Computed values

- zinc dichloride (ZnCl2) (space group P42/nmc): r2SCAN+rVV10 Cv (T = 50 K) 25.8 J/(mol K), Cv (T = 100 K) 45.9 J/(mol K), Cv (T = 200 K) 63.9 J/(mol K), Cv (T = 298 K) 69.3 J/(mol K), Cv (T = 600 K) 73.5 J/(mol K), Cv (T = 1000 K) 74.4 J/(mol K) [lab value: ZnCl2 (phase not stated): heat capacity = 71.339 J/(mol K) (298 K, from polynomial fit against temperature)]